Simulation summary

Formula, Space group, Case, Method, Result
LiCu3TiTe4, #215, (111) in-plane biaxial strain of +4.5%, rev-vdW-DF2, lowest optical-branch frequency at the BZ center (negative for an imaginary mode) 52.22 cm^-1
CaPtGe2, #71, -, HSE06 + SOC, Seebeck coefficient S of the undoped material at room temperature -3 μV K⁻¹; Seebeck coefficient S of the undoped material at 600 K -6 μV K⁻¹; Seebeck coefficient S of the undoped material at 900 K -9 μV K⁻¹